Computed values

Crystal, Space group, Case, Functional, Remark, Surface energy [J/m2]
Ag2CdGeTe2Se2, C2, (100) surface, r²SCAN+rVV10, may be polar, 0.8
AcOH, "F-43m, No. 216", "(110) surface, thickness t = 8.3 Å", hybrid DFT (HSE06), -, 0.7
ZnSnBi2, "I-42d, No. 122", (103) surface, r²SCAN+rVV10, -, 0.6
Ba2Bi, "I4/mmm, No. 139", (110) surface, DFT (PBEsol), -, 0.5
SnC, "R-3m, No. 166", "(11-20) surface, thickness t = 3.5 Å", PET-MAD-S 1.6 (machine-learned potential), -, 0.6
Nb4FeP, P4/mcc, (001) surface, DFT (r2SCAN), -, 2.3
CdBeTe2, Pmc21, "(010) surface, ending in Cd over Te", r²SCAN+rVV10, -, 0.5
NaBeAs, P63/mmc, "(10-10) surface, ending in Be (out of BeAs) over As (out of BeAs) and 2 Na", DFT (r2SCAN), -, 0.9